Simulation summary

formula	functional	remark	result
bilayer GeI2	r2SCAN+rVV10	-	W_sep 0.207 J/m2; tangential stiffness 9.03 GPa/nm; interlayer distance between facing atomic planes 3.42 Å
inverse perovskite Ti3AlN(100) on α-SrBr2(001)	r2SCAN+rVV10	this method failed a lab check: work of separation	ideal work of separation 0.66 J/m2
orthorhombic V2B3(010) on cubic LaTe(100)	r2SCAN+rVV10	-	ideal work of separation 2.18 J/m2; shortest distance across the interface 2.35 Å; contact potential difference Φ(V2B3) − Φ(LaTe) 1.59 eV
hexagonal Mg(0001) on α-BaCu2Se2(101)	r2SCAN+rVV10	this method failed a lab check: work of separation	ideal work of separation 0.857 J/m2